Simulation summary

At the r²SCAN+rVV10 level, monoclinic Y4RhTe2Se (P2/m, No. 10) shows a bulk modulus K of 68 GPa. According to r²SCAN, fcc Zr has a bulk modulus K of 89 GPa. In the lab, Zr (P63/mmc) shows a bulk modulus of 91 GPa (polycrystal, crystal bar). According to r²SCAN, orthorhombic Y4Mg3Ag10 (Cmce, No. 64) has a bulk modulus K of 78 GPa. According to r²SCAN, trigonal PbGeSeO6 (P312, No. 149) (lattice fixed to that of PbGeTeO6) has a bulk modulus K of 90 GPa. According to r²SCAN, cubic TaCo2Zn (Fm-3m, No. 225) has a bulk modulus K of 194 GPa. According to r²SCAN, orthorhombic CaFe2C2 (Fddd, No. 70) has a bulk modulus K of 209 GPa. According to r²SCAN, monoclinic Cu2InGaO4 (P2/m, No. 10) has a bulk modulus K of 155 GPa. According to GGA-PBEsol, trigonal PtIr2Si2 (P-3m1, No. 164) has a bulk modulus K of 234 GPa. At the r²SCAN level, VPd5Zn (P4/mmm) shows a bulk modulus K of 152 GPa. According to r²SCAN+U, triclinic NaTi7V7O24(SO4) (P1, No. 1) has a bulk modulus K of 105 GPa. According to r²SCAN, Cu2Al2Te3Se (C2) has a bulk modulus K of 59 GPa. According to HSE06+D3(BJ), monoclinic InAlGa2TeSe3 (Cm, No. 8) has a bulk modulus K of 33 GPa. According to r²SCAN, tetragonal La4In2O (I4/mmm, No. 139) has a bulk modulus K of 56 GPa. At the PET-MAD-S 1.6 (machine-learned potential) level, SnCdS2 (P-3m1) shows a bulk modulus K of 64 GPa. At the r²SCAN level, tetragonal CaMnGe (P4/nmm, No. 129) shows a bulk modulus K of 57 GPa. At the r²SCAN level, tetragonal Sr10MnRu4O20 (I4/m, No. 87) shows a bulk modulus K of 138 GPa. At the r²SCAN+U level, orthorhombic TbMnO3 (Pnma, No. 62) shows a bulk modulus K of 174 GPa. Experiment gives it a bulk modulus of 188 GPa (orthorhombic distorted perovskite, powder, 298 K, Birch-Murnaghan fit, synchrotron high-pressure XRD). At the r²SCAN level, trigonal SrCaPt2Zn2 (P-3m1, No. 164) shows a bulk modulus K of 68 GPa. According to r²SCAN, tetragonal Li2PbTa2O7 (I4/mmm, No. 139) has a bulk modulus K of 120 GPa. At the PET-MAD-S 1.6 (machine-learned potential) level, tetragonal Ti2Nb3Ru5 (P4/mmm, No. 123) shows a bulk modulus K of 177 GPa. According to r²SCAN, orthorhombic VRuIrPt (Pmmm, No. 47) has a bulk modulus K of 314 GPa. According to r²SCAN, triclinic Mg5In6 (P-1, No. 2) has a bulk modulus K of 44 GPa. At the MACE-MPA-0 (machine-learned potential) level, trigonal Mg2CdZn3O6 (P3m1, No. 156) shows a bulk modulus K of 157 GPa. According to r²SCAN+U, cubic Cu3Ru4O12 (Im-3, No. 204) has a bulk modulus K of 236 GPa. At the r²SCAN+rVV10 level, cubic Hg3CdTe4 (P-43m, No. 215) shows a bulk modulus K of 43 GPa. According to r²SCAN, hexagonal Zr2CAs (P6_3/mmc, No. 194) has a bulk modulus K of 169 GPa. At the r²SCAN level, orthorhombic Ti2Ta2O9 (Pmmn, No. 59) shows a bulk modulus K of 125 GPa. At the r²SCAN+rVV10 level, C30H26Cu3N4O10 (P-1) shows a bulk modulus K of 11 GPa. According to GGA-PBEsol, rhombohedral Y2Ir3Ga (R-3m, No. 166) has a bulk modulus K of 180 GPa. According to r²SCAN, orthorhombic Sr2Pd3 (Immm, No. 71) has a bulk modulus K of 67 GPa. According to HSE, antiperovskite Sc3InN (Pm-3m) has a bulk modulus K of 115 GPa. At the r²SCAN level, Co3BeSi4 (C2/m) shows a bulk modulus K of 199 GPa.